DFT results

crystal	symmetry	theory	remark	result
MnGeBr4	C2/m	r²SCAN+rVV10	-	unit cell volume 334.9 Å³; number of formula units Z 2
RaAu2Cl6	Immm	SCAN+rVV10	-	unit cell volume (18 atoms) 498.4 Å³
TiPtSi	P6_3mc	LAK	-	unit cell volume (6 atoms) 93.49 Å³
Ag4HgGe2S7	Cc	r2SCAN	-	unit cell volume (56 atoms) 1270 Å³
tin ditelluride	Fd-3m	PBE+D3	-	unit cell volume 1637 Å³; number of formula units Z 16
Al5As4Sb	I-4m2	GFN1-xTB (tight binding)	-	unit cell volume 447.9 Å³; number of formula units Z 2
TiMo2AlC2	P63/mmc	LDA	-	unit cell volume 140.4 Å³; number of formula units Z 2
ordered In0.5Ga0.5As	Cm	PBEsol	-	unit cell volume 203.7 Å³; number of atoms in the cell 8
VSiO(PO4)2	P4/ncc	r²SCAN+U	-	unit cell volume 622.4 Å³; number of formula units Z 4
Y2Ga2Al3As7	R3m	PET-MAD-S 1.6 (machine-learned potential)	-	unit cell volume (hexagonal axes) 1083 Å³; number of formula units Z 3; volume per atom 25.79 Å³
Hf6RhGa2	P-62m	SevenNet-0 (machine-learned potential)	-	unit cell volume (Z = 1) 179.0 Å³
H4MgCdO4	C2/m	PBE+D3(BJ)	-	unit cell volume 179.2 Å³; number of formula units Z 2
LiCoBr4	I-4	HSE06	-	unit cell volume 411.3 Å³; number of atoms in the cell 12
Sc2GaCu3O6	C2/m	PBEsol	doubtful: it relaxed to a cell whose proportions differ from the given one's by over 8%	unit cell volume (24 atoms) 289.8 Å³
Nb4C3O2	P-3m1	r2SCAN	-	unit cell volume (Z = 1) 106.6 Å³; volume per atom 11.84 Å³
FeNiPt3	C2/c	r2SCAN	-	unit cell volume (20 atoms) 279.0 Å³